DFT results

According to MS0, LiCuAl2Te4 in I-4 (remark: doubtful) has a mean electron effective mass of 0.20 electron masses.